Computed values

crystal; symmetry; case; theory; remark; result; observed
BaPdO3; P6322; -; r2SCAN+D3(BJ); -; "wavenumber of the lowest-lying optical phonon at the Brillouin zone centre (negative if imaginary) -66.56 cm^-1; mean clamped-ion dielectric constant 4.897; zero-frequency electronic refractive index (directional average) 2.213; signed birefringence (nε − nω) 0.639"; -
VRe; P21/m, No. 11; -; PET-OMat-S (machine-learned potential); -; mean atomic volume 14.2 Å³ per atom; -
Nb4NiBi2; I4/mcm, No. 140; -; r2SCAN; -; mean imaginary dielectric constant ε₂ due to interband transitions at wavelengths of 800 to 2500 nm 36; -
Ba2CePtO6(111) surface; Fm-3m, No. 225; top layer a half-occupied layer of Pt, then BaO3; r2SCAN; -; surface formation energy 1.68 J/m²; -
YMn2SnSi; I4mm; -1% uniaxial strain along [110]; r2SCAN; -; net spin moment 0.00 μ_B/atom; -
Ba3Fe3NbSi2O14; P321; -; r2SCAN+U and HSE06; -; "k²_max (thickness-shear mode) 5.6 %; highest transverse thin-film piezoelectric coefficient e31,f 0.68 C/m²; maximum thin-film energy harvesting figure of merit 4.2 GPa"; -
Ba2SrO3; Immm, No. 71; -; r2SCAN; -; "energy above hull (E_hull) 21 meV/atom; cohesive energy 5.21 eV atom⁻¹; mass density 5.71 g/cm3"; -
Ca6In5Ga; Cmmm, No. 65; -; r2SCAN; -; "ratio of absorption cross-section to particle volume for a small sphere suspended in water at wavelengths of 400 to 700 nm 24 μm²/μm³; ratio of absorption cross-section to particle volume for a small sphere suspended in water at wavelengths of 700 to 1350 nm 5.9 μm²/μm³"; -
Ba3Al4O9; P-1; O vacancy, site 2i at 0.04 0.79 0.37, in the growth that favours it most; r2SCAN with HSE06 band edges; further charges may be stable; ΔHf (EF = E_VBM + Eg/2) -0.76 eV; -
ZnIn2Se4; I-4; -; r2SCAN; signs depend on the cell's orientation; "frequency-doubling coefficient d14 -39.5 pm/V; frequency-doubling coefficient d31 -0.21 pm/V"; -
TiTa5Nb4; C2/m; -; r2SCAN; -; "Ti 3d contribution to N(EF) in states per eV per Ti atom 1.79; Ta 5d contribution to N(EF) in states per eV per Ta atom 1.13; Nb 4d contribution to N(EF) in states per eV per Nb atom 1.16"; -
monoclinic barium carbonate; -; under 4 GPa; PBEsol; doubtful: it relaxed to a cell whose proportions differ from the given one's by over 8%; "wavenumber of the lowest-lying optical phonon at the Brillouin zone centre (negative if imaginary) 58.76 cm^-1; mean clamped-ion dielectric constant 3.052; zero-frequency electronic refractive index (directional average) 1.747"; BaCO3 (Pnma) at ambient pressure: refractive index = 1.6 (pigment)